Calculations on Cu2O7Sr2Y2 (Ima2) with r2SCAN+U yield an average volume of strontium atoms by Bader partitioning of 16.5 Å³, an average volume of yttrium atoms by Bader partitioning of 13.2 Å³, an average volume of copper atoms by Bader partitioning of 9.4 Å³ and an average volume of oxygen atoms by Bader partitioning of 14.0 Å³.
With r2SCAN+D3(BJ), we obtain for a 2D form of CdI2 (P-3m1) (2-layer) an E_vac − E_CBM of 3.81 eV.
With r2SCAN, we obtain for CoCuFrS2 (I-4m2) a Cu 3d PDOS per atom integrated over occupied states of 9.7, an occupied Cu 3d band center relative to the valence band maximum of -2.20 eV, a Co 3d PDOS per atom integrated over occupied states of 7.5, an occupied Co 3d band center relative to the valence band maximum of -2.70 eV, a S 3p PDOS per atom integrated over occupied states of 5.1 and an occupied S 3p band center relative to the valence band maximum of -3.85 eV.
With r2SCAN+rVV10, we obtain for ClRbSe2Th (P21/m) an average electron effective mass of 1.10 m0.
Calculations on Ba2Cu2LaO8Ta (P4/mmm) with r2SCAN yield a slope of E_g versus pressure of 6.3 meV/GPa, a calculated volume deformation potential of the band gap a_V of -0.84 eV, a calculated direct-gap volume deformation potential a_V of 0.48 eV, a logarithmic derivative of the magnetic moment with respect to volume of 0.11 and a bulk modulus B of 132 GPa.
With r2SCAN+rVV10, we obtain for MgGa2SiN4 (Pmn21) an elastic shear modulus of 112 GPa and a Young modulus of 282 GPa.
Calculations on Nb4Pt (I4/m) with r2SCAN+SOC yield a D(E) averaged from about 0.4 eV below to about 0.4 eV above E_F of 0.820 states/eV per atom.
With PBEsol, we obtain for AgCl6Cs2In double perovskite (Fm-3m) a lowest Γ-point phonon frequency excluding acoustic modes (imaginary reported as negative) of 35.83 cm-1.
Calculations on Ga4AlBN2As4 (Cm) with PET-OMat-S (machine-learned potential) yield a mean atomic volume of 17.8 Å^3/atom.
Calculations on AgRhSi2 (P21/m) with PBEsol yield an average nearest-neighbor distance at the 13-coordinate Ag site of 2.980 Å.
Calculations on Au3Ca2Ga4Zn (P-4m2) with r2SCAN yield a reflectivity (450 nm) of 59 %, a reflectivity (550 nm) of 67 %, a reflectivity (633 nm) of 62 % and a reflectivity (650 nm) of 60 %.
With SG4, we obtain for GaMgPd2 (Cmcm) a D(E) averaged from about 0.2 eV below to about 0.2 eV above E_F of 0.388 states/eV per atom.
Calculations on Ni2AuIn (P4/mmm) with r2SCAN yield an interband part of Im ε(ω) at a photon energy of 0.5 eV of 43, an interband part of Im ε(ω) at a photon energy of 0.75 eV of 78, an interband part of Im ε(ω) at a photon energy of 1 eV of 74, an interband part of Im ε(ω) at a photon energy of 1.25 eV of 39, an interband part of Im ε(ω) at a photon energy of 1.5 eV of 24 and an interband part of Im ε(ω) at a photon energy of 2 eV of 16.
Calculations on HfSiO4 (100) (I41/amd)/AgInSe2 (101) (I-42d) with r2SCAN+rVV10 yield a work of separation W_sep of 0.444 J/m^2, a minimum interfacial distance of 2.22 Å and an interface dipole barrier of -0.0374 eV.
With r2SCAN, we obtain for Pd2Zn13 (C2/m) a distance between nearest zinc atoms of 2.54 Å and a nearest-neighbour bond length d(Pd–Zn) of 2.63 Å.
Calculations on P2Br4 (P-1) with r2SCAN+rVV10 yield a nearest-neighbour bond length d(P–Br) of 2.25 Å.